DFT (r2SCAN) run on hexagonal Nb5Si3B in #193, (21-30)-oriented surface finished: work function = 4.53 eV
DFT (r2SCAN) run on monoclinic Pd5Tl3 in #15, (31-1)-oriented surface finished: work function = 4.21 eV
DFT (r2SCAN) run on L10 FePd in P4/mmm, (100) surface, ending in Fe over Pd finished: work function = 3.90 eV
hybrid DFT (HSE06) run on hexagonal Hf2As in #189, (10-10)-oriented surface, 6.2 Å slab finished: work function = 3.74 eV
DFT (r2SCAN) run on orthorhombic ZrNiGe in #62, (100)-oriented surface, terminated by half a plane of Zr, with half a plane of Zr and Ni beneath finished: work function = 3.71 eV
hybrid DFT (HSE06) run on trigonal Sr2YS3 in #164, (11-20)-oriented surface, 8.1 Å slab finished: work function = 1.99 eV
DFT (r2SCAN) run on Mn2Fe3Al4 in P-3m1, (10-12) surface finished: work function = 4.29 eV
DFT (r2SCAN) run on Ni2Si in I4/mmm, (111) surface, no spin finished: work function = 4.88 eV [observed: Ni2Si (Pnma): work function = 4.94 eV]
DFT (PBEsol) run on tetragonal HfTiSi in #129, (101)-oriented surface, 9.9 Å slab finished: work function = 3.18 eV
DFT (r2SCAN) run on hexagonal ordered Hf0.75Zr0.25 in #194, (30-31)-oriented surface finished: work function = 3.84 eV
DFT (r2SCAN) run on MnCo4Ge6 in I-42m, (101) surface, ending in half a plane of MnGe over Ge finished: work function = 4.36 eV
DFT (r2SCAN) run on rhombohedral Zr5C3As2 in #166, (10-11)-oriented surface, As-terminated, with Zr, Zr, C, C and Zr beneath finished: work function = 4.27 eV
DFT (r2SCAN) run on rhombohedral Sc3HfAl8 in #160, (0001)-oriented surface, Sc-terminated, with Al, Sc, 3 Al and Hf beneath finished: work function = 3.52 eV
DFT (r2SCAN) run on orthorhombic Mo3C2 in #70, (100)-oriented surface finished: work function = 4.32 eV
DFT (r2SCAN) run on tetragonal Fe2AlGe in #123, (001)-oriented surface, terminated by half a plane of AlGe, with 2 Fe beneath finished: work function = 4.29 eV
DFT (r2SCAN) run on tetragonal Sc3Rh5B2 in #127, (210)-oriented surface, terminated by ScRh2 (out of Sc3Rh3), with Sc beneath finished: work function = 4.05 eV
DFT (r2SCAN) run on orthorhombic TiW4B6 in #65, (110)-oriented surface, W-terminated, with B and B beneath finished: work function = 4.60 eV
DFT (r2SCAN) run on millerite (nickel monosulfide), (02-21)-oriented surface, S-terminated, with 2 Ni beneath finished: work function = 5.27 eV
DFT (r2SCAN) run on C40 niobium disilicide in #180, (10-10)-oriented surface finished: work function = 3.95 eV [observed: NbSi2 (P6222): work function = 4.34 eV]
DFT (r2SCAN) run on Hf3TiSi4 in Pm, (001) surface, ending in Ti over Si finished: work function = 2.98 eV
DFT (r2SCAN) run on trigonal PdPt3Cu2 in #164, (10-10)-oriented surface, terminated by Pt (out of PtCu), with Cu (out of PtCu) and PdPt beneath finished: work function = 5.24 eV
r2SCAN+rVV10 run on monoclinic CuSn2Sb3 in #9, (110)-oriented surface, Cu-terminated, with Sb beneath finished: work function = 4.53 eV
DFT (r2SCAN) run on tetragonal BaMg4Si3 in #123, (113)-oriented surface finished: work function = 3.51 eV
r2SCAN+SOC run on Ti4PtZn in P4/mmm, (101) surface, 8.9 Å film finished: work function = 3.18 eV